{"formula": "AcMnN₂", "sg": "C2", "xc": "r²SCAN", "magnetization M [Bohr magnetons per atom]": 0.00}
{"formula": "(010) CsSbSe₂ surface", "sg": "P2₁/c", "case": "top layer half a layer of Se, then Sb, Se, Cs, Cs, Se, Sb, 2 Se and Sb", "xc": "r2SCAN+rVV10", "occupied surface-state energy relative to the VBM [eV]": 0.13, "average surface stress (f_xx + f_yy)/2 (positive in tension) [N/m]": 0.1}
{"formula": "CaCl₆Zn₂", "sg": "P3̄1m", "xc": "r²SCAN", "bulk modulus K [GPa]": 45}
{"formula": "H₆Na₄Os", "sg": "R3̄c", "case": "300 K", "xc": "r²SCAN", "median free path ℓ of the phonons that carry heat [nm]": 22, "median v_g (heat carriers) [km/s]": 2.4}
{"formula": "O₄RhSr₂", "sg": "I4₁/acd", "case": "300 K", "xc": "r²SCAN", "lattice thermal conductivity [W m-1 K-1]": 3.3, "lattice thermal conductivity κ_l in the absence of isotopic disorder [W m-1 K-1]": 3.3, "lattice thermal conductivity at a grain size of 100 nm [W m-1 K-1]": 2.5, "thermal diffusivity α (lattice only) [mm²/s]": 1.3, "volumetric heat capacity at constant volume [MJ/(m³ K)]": 2.52, "heat-capacity-weighted anharmonic phonon linewidth as a percentage of frequency": 3.2}
{"formula": "AlInK₂Te₄", "sg": "I4̄2m", "xc": "DFT-LDA", "lowest optical phonon frequency at Γ (imaginary shown as negative) [cm^-1]": 53.81}
{"formula": "Pd8Al2Te", "sg": "C2/m", "xc": "r²SCAN", "remark": "metallic, and in good metals electrons carry most of the heat", "B/G ratio": 3.92, "longitudinal wave velocity [km/s]": 4.24, "shear wave velocity [km/s]": 1.85, "mean sound velocity v_m [km/s]": 2.09, "Θ_D [K]": 248, "lower limit of lattice thermal conductivity [W m-1 K-1]": 0.70}
{"formula": "AlPV₆", "sg": "Pm3̄", "xc": "r²SCAN", "ħω_p [eV]": 3.37, "rms Fermi velocity ⟨v_F²⟩^(1/2) [×10⁵ m/s]": 2.25, "resistivity–mean free path product (ρλ) [×10⁻¹⁶ Ω m²]": 10.6, "transport spin polarisation [%]": -18}
{"formula": "Ca2PbO4", "sg": "Pbam", "case": "neutral Pb vacancy, Pb-rich", "xc": "r²SCAN", "formation enthalpy [eV]": 7.99}
{"formula": "CCoHf₃", "sg": "Cmcm", "xc": "r²SCAN", "modulus of the Co atomic spin moment with SO coupling [μB]": 0.93}
{"formula": "C₆H₅FN₂", "sg": "P1̄", "case": "pressurized to 3 GPa", "xc": "HSE06+D3(BJ)", "remark": "doubtful", "hole conductivity effective mass (directional harmonic mean) [m0]": 3.916}
{"formula": "MoPtTiV", "sg": "F4̄3m", "xc": "r²SCAN", "ħω_p [eV]": 3.29, "rms Fermi velocity ⟨v_F²⟩^(1/2) [×10⁵ m/s]": 2.19, "resistivity–mean free path product (ρλ) [×10⁻¹⁶ Ω m²]": 11.8, "transport spin polarisation [%]": 24}
{"formula": "AlNOZn", "sg": "Pca2₁", "xc": "r2SCAN+U, scaled to measurement", "r²SCAN+U emission energy E_em of Mn²⁺ [eV]": 2.35}
{"formula": "FeGe₂HfMn", "sg": "I4̄m2", "xc": "r²SCAN", "calculated band-gap energy [eV]": 0.00}
{"formula": "Hf₅N₆Sc", "sg": "C2/m", "xc": "r²SCAN", "L* (CIELAB colour)": 97, "color coordinate a*": -2, "CIE 1976 b* coordinate": 8, "colour coordinate C* (CIELAB)": 8}
{"formula": "PbS", "sg": "P6₃/mmc", "case": "substitutional tin on the lead site (Sn_Pb), 1/18 substitution", "xc": "r²SCAN", "substitution energy E_sub [eV]": 0.62}